Calculated properties

| compound | space group | system | functional | 50% quantile of the κL-weighted phonon frequency distribution [1/cm] | 90% quantile of the κL-weighted phonon frequency distribution [1/cm] |
|---|---|---|---|---|---|
| johachidolite (CaAlB₃O₇) | - | at a temperature of 300 K | DFT-r2SCAN | 127 | 491 |
| ordered Mg₀.₅Zn₀.₅Te | Pmn2₁ | at a temperature of 300 K | r2SCAN+rVV10 | 31 | 71 |
| potassium tetrachloroplatinate | P4/mmm | at a temperature of 300 K | r2SCAN+rVV10 | 33 | 112 |
| NdBi₂O₄Br | P4/mmm | at a temperature of 600 K | DFT-r2SCAN | 53 | 303 |
| MgMnO₃ | Pnma | at a temperature of 600 K | r2SCAN+U | 95 | 380 |
| CaFe2O4 | Pnma | at 600 K | r2SCAN+U | 99 | 250 |
| terbium(III) sulfide | Pnma | at a temperature of 600 K | DFT-r2SCAN | 51 | 130 |
| Ba4InNbO8 | Cmmm | at 300 K | DFT-r2SCAN | 50 | 217 |
| monoclinic LiYO₂ | - | at a temperature of 600 K | DFT-r2SCAN | 74 | 240 |
| orthorhombic copper germanide | - | at a temperature of 300 K | DFT-r2SCAN | 69 | 166 |
| BiCdS2Cl | Pnma | at 300 K | DFT-r2SCAN | 30 | 112 |
| BSF | P2₁/m | at a temperature of 600 K | r2SCAN+rVV10 | 154 | 403 |